Computed values

Calculations on triclinic AgCuGeS<sub>2</sub>Te (P1) with DFT-LDA (remark: doubtful: it includes the strain energy of another functional's geometry) yield a mixing enthalpy with respect to Imm2 Ag<sub>2</sub>GeS<sub>2</sub>Te and Imm2 Cu<sub>2</sub>GeS<sub>2</sub>Te of -1.261 meV per atom.